Simulation summary

Calculations on rhombohedral MgAgAu$_{4}$Al$_{2}$ (space group R$\bar{3}$m, #166) with r²SCAN yield a field gradient Vzz (Al) of 0.14 ×10²¹ V/m², a field gradient's asymmetry (Al) of 0.00, a quadrupole coupling size (Al) of 0.480 MHz and a highest NQR line (Al) of 0.144 MHz.
With r²SCAN, we obtain for triclinic La$_{4}$CoSi (space group P$\bar{1}$, #2) an elastic constant (C24) of 5.4 GPa, an elastic constant (C25) of -0.4 GPa, an elastic constant (C26) of 1.5 GPa, an elastic constant (C34) of 2.9 GPa, an elastic constant (C35) of -1.0 GPa and an elastic constant (C36) of 3.4 GPa.
With r2SCAN+U, we obtain for Bi2MnTiO6 (space group R3) (at 300 K) a frequency below which heat is carried (50%) of 40 cm-1 and a frequency below which heat is carried (90%) of 177 cm-1.
With r2SCAN with HSE06 band edges, we obtain for Ce on Li's site in LiTa3O8 (space group C2/c) (remark: further charges may be stable) an emission width at 300 K (hole capture at charge +2) of 0.62 eV.